Calculated properties

Lu2Zr2O7 (C2/m) was studied in r²SCAN+D3(BJ)-ATM, where its cell volume V (22 atoms) equals 344.2 Å³ and its volume per atom equals 15.65 Å³.
Within PET-OMat-S (machine-learned potential), PdNi3 (Fm-3m) is found to have a volume of the conventional unit cell of 193.3 Å³ and a number of atoms in the cell of 16.
Within r²SCAN, Ru3CuAl6 (Amm2) is found to have a cell volume (20 atoms) of 271.0 Å³.
ordered Ta0.75Nb0.25Pd (I4/mmm) was studied in GGA-PBEsol, where its unit cell volume (16 atoms) equals 252.2 Å³ and its volume per atom equals 15.76 Å³.
ScAl (Pbam) was studied in r²SCAN, where its cell volume equals 155.1 Å³ and its number of formula units Z equals 4.
Within PET-OMat-S (machine-learned potential), θ-alumina is found to have a cell volume V of 193.0 Å³ and a number of atoms in the cell of 20.
RbNa2P (R-3m) was studied in SevenNet-0 (machine-learned potential) (remark: doubtful: it relaxed to a cell whose proportions differ from the given one's by over 8%), where its volume of the conventional unit cell (hexagonal axes, Z = 3) equals 380.5 Å³.
VO2 (Pbcn) was studied in r²SCAN+U, where its unit cell volume (12 atoms) equals 117.1 Å³.
Within r²SCAN+rVV10, RbHoSnI6 (P312) is found to have a volume of the conventional unit cell (9 atoms) of 415.9 Å³.
Within r²SCAN, CoRu3In (Cm) is found to have a volume of the conventional unit cell of 287.8 Å³ and a number of atoms in the cell of 20.
NbOsSi (P-62m) was studied in GGA-PBE, where its unit-cell volume equals 135.5 Å³ and its number of formula units Z equals 3.
Within r²SCAN, Ca3Cu2Zn2Si4 (Immm) is found to have a unit cell volume of 412.1 Å³ and a number of atoms in the cell of 22.
Within r²SCAN+rVV10, Nb3NiO8 (Cm) is found to have a cell volume V of 311.3 Å³ and a number of formula units Z of 2.
cadmium tetraphosphide (P21/c) was studied in r²SCAN, where its cell volume equals 206.5 Å³ and its number of atoms in the cell equals 10.
zinc-blende HgSe (F-43m) was studied in GGA-PBEsol, where its cell volume (Z = 4) equals 231.0 Å³.
Within PET-OMat-S (machine-learned potential), Ga3Al4BN8 (P3m1) is found to have a unit cell volume (Z = 1) of 168.0 Å³.